First-principles data

CoAl₃O₆ in R3 was studied in r2SCAN+U, where its cell volume V (hexagonal axes, Z = 3) equals 255.6 Å³. K₃Mn₂USe₆ in C2/m was studied in r2SCAN+rVV10, where its cell volume equals 630.2 Å³ and its number of formula units Z equals 2. Within r2SCAN+U, Ca₇BeMn₈Te₈O₄₈ in P1 is found to have a cell volume (Z = 1) of 873.4 Å³. ZnTe in P6₃mc was studied in PET-OMAD-S (machine-learned potential), where its unit cell volume (8 atoms) equals 224.1 Å³. Within PBEsol, Cs₂HgF₆ in Fm3̄m is found to have a cell volume (36 atoms) of 740.1 Å³. Cs₂AgCmI₆ in Fm3̄m was studied in r2SCAN+rVV10, where its unit cell volume (40 atoms) equals 1752 Å³. Within rVV10, LaHg₂ in P6/mmm is found to have a volume of the unit cell of 81.84 Å³, a number of formula units Z of 1 and a volume per atom of 27.28 Å³. Within PBE+D3(BJ), BiSbGa₂Te₆ in Pm is found to have a volume of the unit cell of 321.1 Å³, a number of atoms in the cell of 10 and a volume per atom of 32.11 Å³. K₂Y₂H₅ in R3̄m was studied in PBE, where its unit-cell volume (hexagonal axes, 27 atoms) equals 512.5 Å³. ScHfZr₂ in Pnma was studied in PBEsol, where its unit cell volume equals 357.2 Å³ and its number of atoms in the cell equals 16. Within PET-MAD-S 1.6 (machine-learned potential), La2AgCuSb4 in P-4m2 is found to have a unit cell volume of 206.6 Å³ and a number of formula units Z of 1. Within LAK, A15 V₃Sn is found to have a unit-cell volume (Z = 2) of 133.8 Å³. Within LDA, AgHg₂TlTe₄ in I4̄2m is found to have a unit cell volume (16 atoms) of 532.9 Å³. Within rev-vdW-DF2, SnMoS₄ in P3m1 is found to have a unit cell volume of 122.4 Å³ and a number of formula units Z of 1. gamma-MoC in P-6m2 was studied in r2SCAN, where its unit cell volume equals 20.67 Å³ and its number of atoms in the cell equals 2. Within PBE, HfTiNi2Si2 in Pmn21 is found to have a unit cell volume of 168.0 Å³ and a number of formula units Z of 2. Al₂B₄PAs₅ in Cm was studied in PBEsol, where its volume of the conventional unit cell equals 384.3 Å³ and its number of atoms in the cell equals 24. Within PET-OMat-S (machine-learned potential), TiMo5 in Cmmm is found to have a unit cell volume (12 atoms) of 189.0 Å³. Pt₂In₃ in P3̄m1 was studied in r2SCAN, where its cell volume equals 101.0 Å³ and its number of formula units Z equals 1. CsLiHg₂Br₆ in I4/mcm was studied in r2SCAN+rVV10, where its cell volume V equals 1500 Å³ and its number of formula units Z equals 4. Au₂Pd₄Sn₃ in P1̄ was studied in PBEsol, where its volume of the conventional unit cell (Z = 1) equals 159.4 Å³ and its volume per atom equals 17.71 Å³. ZrScB₄ in P6/mmm was studied in PBEsol, where its unit cell volume (Z = 1) equals 59.72 Å³ and its volume per atom equals 9.954 Å³. Within RPBE, KAg₂SbS₃ in P1̄ is found to have a volume of the conventional unit cell (Z = 4) of 782.9 Å³. Within r2SCAN, YScNi2 in P4/mmm is found to have a unit-cell volume of 69.20 Å³ and a number of atoms in the cell of 4. Within PET-MAD-S 1.6 (machine-learned potential), Sr2Sb in I4/mmm is found to have a volume of the conventional unit cell of 446.2 Å³, a number of formula units Z of 4 and a volume per atom of 37.18 Å³. Within r2SCAN, Ba₃Cu₂O₅ in Immm is found to have a cell volume V (20 atoms) of 324.8 Å³. Within PBE, NaBF₄ in C222₁ is found to have a cell volume V of 517.4 Å³ and a number of formula units Z of 4. rocksalt ThN was studied in optB86b-vdW, where its volume of the unit cell equals 137.0 Å³ and its number of atoms in the cell equals 8. Sc2GeO2 in I4/mmm was studied in r2SCAN+rVV10, where its volume of the unit cell (10 atoms) equals 156.6 Å³. Ni₂FeSe₂ in C2 was studied in r2SCAN, where its conventional cell volume equals 156.2 Å³, its number of atoms in the cell equals 10 and its volume per atom equals 15.62 Å³. Within r2SCAN, NaCu₃Co₄O₁₂ in Im3̄ is found to have a volume of the unit cell of 346.8 Å³, a number of atoms in the cell of 40 and a volume per atom of 8.670 Å³. Within PBEsol, Zr4TiN5 in C2/m is found to have a cell volume of 265.6 Å³ and a number of formula units Z of 2.